| Formula | Symmetry | System | Functional | Remark | Result |
|---|---|---|---|---|---|
| Ge1 O4 V1 | Cmmm, #65 | (110) surface, O-terminated, with V beneath, from the bulk band edges | hybrid DFT (HSE06) | - | surface EA 5.05 eV |
| SrTiSi3O9 | P-6c2 | (0001) surface, ending in half a plane of SrTi over 3 O, from the bulk band edges | hybrid DFT (HSE06) | - | surface EA -0.18 eV |
| O6 Pd2 Zr1 | P-31m, #162 | (11-20) surface, 10.2 Å slab | hybrid DFT (HSE06) | - | surface EA 5.86 eV |
| Na2CN2 | C2/m | (100) surface, 14.2 Å film | DFT (r2SCAN) | - | surface EA 1.32 eV |
| Ba2MgGe2O7 | P-421m | (101) surface, ending in O (out of GeO) over Ba, 2 O, Ge (out of GeO) and MgO, from the bulk band edges | hybrid DFT (HSE06) | - | surface EA 1.37 eV |
| Hf1 O6 Si1 Sn2 | R3, #146 | isolated sheet, 4-layer-thick film | optB88-vdW | doubtful | surface EA 2.42 eV |
| F8 Ge1 Sr2 | C2/m, #12 | (20-1) surface, F-terminated, with F and Sr beneath, from the bulk band edges | DFT (r2SCAN) | - | surface EA 3.36 eV |
| Ge1 S1 Se1 | Pmm2, #25 | isolated sheet, 2-layer-thick film | MS1 | doubtful | surface EA 3.86 eV |
| double perovskite Ba2NiWO6 | - | (100) surface, NiWO4-terminated, with O beneath, from the bulk band edges | r2SCAN+U | - | surface EA 3.29 eV |
| Br5 K1 Pb2 | I4/mcm, #140 | (101) surface, terminated by a half layer of Br, with Br and Pb beneath, from the bulk band edges | r2SCAN+rVV10 | - | surface EA 3.43 eV |
| Al1 B2 Bi1 O6 | C2, #5 | (10-1) surface, O-terminated, with O beneath, from the bulk band edges | DFT (r2SCAN) | - | surface EA 3.91 eV |
| Pt2 S4 Sr1 | P21/m, #11 | (100) surface, Sr-terminated, with 2 S beneath, from the bulk band edges | hybrid DFT (HSE06) | - | surface EA 3.49 eV |
| TiVO4 | Cm | (010) surface, ending in TiVO4 over TiVO4, from the bulk band edges | r2SCAN+U | - | surface EA 4.81 eV |
| Cd2 P3 Sb1 Sn2 | C2, #5 | (001) surface, terminated by a half layer of Sb, with Cd beneath, from the bulk band edges | r2SCAN+rVV10 | - | surface EA 4.12 eV |
| As4 Be1 Si2 Zn1 | I-4, #82 | (001) surface, terminated by a half layer of As, with BeSi beneath, from the bulk band edges | hybrid DFT (HSE06) | - | surface EA 4.08 eV |
| Co1 Cr4 Ni1 S8 | F-43m, #216 | (310) surface, terminated by a half layer of Cr2S4, with 2 S beneath, from the bulk band edges | DFT (r2SCAN) | - | surface EA 5.55 eV |
| Li2Nb2Se3S | P3m1 | (11-20) surface, 8.6 Å film | vdW-DF3-opt2 | - | surface EA 4.47 eV |
| Ba4 Ir3 O12 Ta1 | R-3m, #166 | (01-12) surface, Ba-terminated, with O beneath, from the bulk band edges | DFT (r2SCAN) | - | surface EA 2.53 eV |
| O3 Se1 Zn1 | Pbca, #61 | (100) surface, O-terminated, with Se beneath, from the bulk band edges | DFT (r2SCAN) | - | surface EA 2.89 eV |
| Ca4 F10 Mn1 | R-3m, #166 | (0001) surface, F-terminated, with Ca, F, F, Ca, F and F beneath, from the bulk band edges | r2SCAN+U | - | surface EA 1.18 eV |
| Ag1 B1 Se2 | - | neutral point defect V_Se (4-fold site) in a sheet, cell size N_atoms = 32 | DFT (LDA) | doubtful | EA 4.34 eV |
| BaY2NiO5 | Immm | (010) surface, ending in 2 O over BaY2NiO, from the bulk band edges | hybrid DFT (HSE06) | - | surface EA 2.53 eV |
| InAlPSb | R3m | (11-20) surface, 4.2 Å film | DFT-PBEsol | - | surface EA 3.73 eV |
| As1 P1 Sr2 Zn1 | Cmc21, #36 | (100) surface, As1 P1 Sr2 Zn1-terminated, with As1 P1 Sr2 Zn1 beneath, from the bulk band edges | r2SCAN+rVV10 | - | surface EA 2.69 eV |